First-principles data

| Compound | Space group | Functional | Result |
|---|---|---|---|
| TaAc2KO6 | #12 | r2SCAN | K 3p orbital occupancy per atom 5.9; K 3p-band center vs. VBM (occupied states) -12.35 eV; Ac 6d orbital occupancy per atom 1.1; Ac 6d-band center vs. VBM (occupied states) -2.04 eV; Ac 5f orbital occupancy per atom 0.4; Ac 5f-band center vs. VBM (occupied states) -1.41 eV |
| Al3IrCa3Ge2 | #189 | r2SCAN | maximum ρλ over the transport axes 20.8 ×10⁻¹⁶ Ω m² |